First-principles data

crystal; space group; theory; result
Na₄BeAs₂ (sodium beryllium arsenide); R3̄m; r2SCAN; calculated Kane parameter Ep for the transition across the lowest direct bandgap 0.00 eV
BaGaSiH; P3m1; r2SCAN; "calculated Kane parameter Ep for the transition across the lowest direct bandgap 1.00 eV; calculated absorption onset offset E_onset − Eg 0.51 eV"